r2SCAN predicts that CaBi2NpO8 [Cmmm] has a minimum Np–O interatomic distance of 2.02 Å, a minimum Bi–O interatomic distance of 2.17 Å and a minimum Ca–O interatomic distance of 2.30 Å.
r2SCAN+rVV10 gives C13H10ClNO2 [P-1] a minimum H–O interatomic distance of 1.01 Å, a minimum H–N interatomic distance of 1.02 Å, a minimum C–H interatomic distance of 1.08 Å, a minimum C–O interatomic distance of 1.25 Å, a minimum C–N interatomic distance of 1.37 Å and a shortest C–C distance of 1.38 Å.
r2SCAN predicts that Ta2Pd9Au [P4/mmm] has a minimum Ta–Pd interatomic distance of 2.65 Å, a shortest Pd–Pd distance of 2.75 Å and a minimum Pd–Au interatomic distance of 2.79 Å.
r2SCAN+U gives weberite-type Ag2ZnFeF7 a minimum Fe–F interatomic distance of 1.92 Å, a minimum Zn–F interatomic distance of 2.00 Å and a minimum Ag–F interatomic distance of 2.29 Å.
r2SCAN gives Zr2Mn7 [Cm] a shortest Mn–Mn distance of 2.41 Å and a minimum Zr–Mn interatomic distance of 2.88 Å.
r2SCAN predicts that Y2Ag2Si3 [Cmcm] has a shortest Si–Si distance of 2.32 Å, a minimum Ag–Si interatomic distance of 2.52 Å and a minimum Y–Si interatomic distance of 3.00 Å.
r2SCAN predicts that NbIrZn2 [Pmmn] has a shortest Zn–Zn distance of 2.55 Å and a minimum Nb–Ir interatomic distance of 2.58 Å.
r2SCAN predicts that Ba2NpO2N2 [I4/mmm] has a minimum Np–N interatomic distance of 2.12 Å, a minimum Np–O interatomic distance of 2.18 Å and a minimum Ba–O interatomic distance of 2.69 Å.
r2SCAN gives Ti3Tc2Ag [P4/mmm] a minimum Ti–Tc interatomic distance of 2.61 Å and a minimum Ti–Ag interatomic distance of 2.88 Å.
r2SCAN predicts that V2WAl [P4/mmm] has a minimum V–W interatomic distance of 2.65 Å and a minimum V–Al interatomic distance of 2.69 Å.
r2SCAN predicts that Na3Sr7Pt2 [Cmmm] has a minimum Sr–Pt interatomic distance of 2.94 Å, a shortest Na–Na distance of 4.05 Å and a minimum Na–Sr interatomic distance of 4.14 Å.
r2SCAN gives V9GaGe2 [Pmmm] a shortest V–V distance of 2.34 Å, a minimum V–Ge interatomic distance of 2.64 Å and a minimum V–Ga interatomic distance of 2.65 Å.
r2SCAN predicts that ZnSO4 [I-4] has a minimum S–O interatomic distance of 1.48 Å and a minimum Zn–O interatomic distance of 1.94 Å.
r2SCAN+rVV10 predicts that TlPbDyCl6 [P-31c] has a minimum Dy–Cl interatomic distance of 2.64 Å, a minimum Pb–Cl interatomic distance of 2.88 Å and a minimum Tl–Cl interatomic distance of 3.16 Å.
r2SCAN+rVV10 gives Co(C4H6N8)(N3)2 [P-1] a minimum C–H interatomic distance of 1.08 Å, a shortest N–N distance of 1.17 Å, a minimum C–N interatomic distance of 1.32 Å and a minimum Co–N interatomic distance of 2.09 Å.
r2SCAN gives Ba2LaIrO6 [R-3] a minimum Ir–O interatomic distance of 1.97 Å, a minimum La–O interatomic distance of 2.35 Å and a minimum Ba–O interatomic distance of 2.81 Å.
r2SCAN predicts that BaLaAl [Imm2] has a shortest Al–Al distance of 2.69 Å, a minimum La–Al interatomic distance of 3.25 Å, a minimum Ba–La interatomic distance of 3.57 Å and a minimum Ba–Al interatomic distance of 3.61 Å.
r2SCAN gives NaPd2PtSi2 [Imm2] a minimum Pd–Si interatomic distance of 2.39 Å, a minimum Pt–Si interatomic distance of 2.44 Å, a minimum Na–Pd interatomic distance of 3.06 Å and a minimum Na–Si interatomic distance of 3.06 Å.
r2SCAN gives Y2Ir4AlSi3 [P-4m2] a minimum Ir–Si interatomic distance of 2.36 Å, a minimum Ir–Al interatomic distance of 2.46 Å and a minimum Y–Ir interatomic distance of 3.11 Å.
r2SCAN gives Sc2FeSi2 [C2/m] a minimum Fe–Si interatomic distance of 2.29 Å and a minimum Sc–Si interatomic distance of 2.75 Å.
r2SCAN predicts that BaCu6Si2 [P4/mmm] has a minimum Cu–Si interatomic distance of 2.33 Å, a shortest Cu–Cu distance of 2.50 Å and a minimum Ba–Si interatomic distance of 3.48 Å.
r2SCAN+U gives MnScF7 [P2_1] a minimum Mn–F interatomic distance of 1.74 Å and a minimum Sc–F interatomic distance of 2.01 Å.
r2SCAN predicts that V3MoRu [C2/m] has a minimum V–Ru interatomic distance of 2.57 Å, a shortest V–V distance of 2.58 Å and a minimum V–Mo interatomic distance of 2.59 Å.
r2SCAN predicts that Cs2AgIrF6 [Fm-3m] has a minimum Ir–F interatomic distance of 2.03 Å, a minimum Ag–F interatomic distance of 2.42 Å and a minimum Cs–F interatomic distance of 3.15 Å.
r2SCAN predicts that Ca2CuGe3 [Fmmm] has a minimum Cu–Ge interatomic distance of 2.32 Å and a minimum Ca–Ge interatomic distance of 3.21 Å.
r2SCAN gives La7Pt4Au [Cm] a minimum La–Pt interatomic distance of 2.89 Å and a minimum La–Au interatomic distance of 3.05 Å.
r2SCAN+U gives MnRhGeO6 [P4_2nm] a minimum Ge–O interatomic distance of 1.88 Å, a minimum Mn–O interatomic distance of 1.89 Å and a minimum Rh–O interatomic distance of 1.95 Å.
r2SCAN gives NbVMn2 [Pmma] a minimum V–Mn interatomic distance of 2.59 Å and a minimum Nb–Mn interatomic distance of 2.63 Å.
r2SCAN gives PdCu6Zn2 [C2/m] a shortest Cu–Cu distance of 2.48 Å, a minimum Cu–Zn interatomic distance of 2.56 Å and a minimum Pd–Cu interatomic distance of 2.61 Å.
r2SCAN gives Mg2Zn4Ga5 [Immm] a shortest Ga–Ga distance of 2.53 Å, a shortest Zn–Zn distance of 2.63 Å, a minimum Zn–Ga interatomic distance of 2.67 Å and a minimum Mg–Zn interatomic distance of 2.74 Å.
r2SCAN+rVV10 predicts that Li2BaGeTeS3 [Cm] has a minimum Ge–S interatomic distance of 2.22 Å, a minimum Li–S interatomic distance of 2.43 Å, a minimum Ge–Te interatomic distance of 2.56 Å and a minimum Ba–S interatomic distance of 3.19 Å.
r2SCAN gives La2Cu3Ga [Pmm2] a minimum Cu–Ga interatomic distance of 2.50 Å, a shortest Cu–Cu distance of 2.53 Å and a minimum La–Cu interatomic distance of 3.14 Å.